Computed values

CuGaSSe (I2_12_12_1, No. 24), (101) surface plane, Se-terminated, with Ga beneath, from the bulk band edges; r2SCAN; surface ionisation energy 5.18 eV
Be2MgN2 (P-3m1, No. 164), (10-12) surface plane, N-terminated, with Be beneath, from the bulk band edges; HSE06; surface ionisation energy 5.53 eV
I6SnSr2 (C2/m, No. 12), 2D sheet, layer count 1; LDA; surface ionisation energy 6.35 eV
Cs3HgCl5 (Pnma), (001) surface, ending in Cl over Cs, from the bulk band edges; HSE06; surface ionisation energy 7.05 eV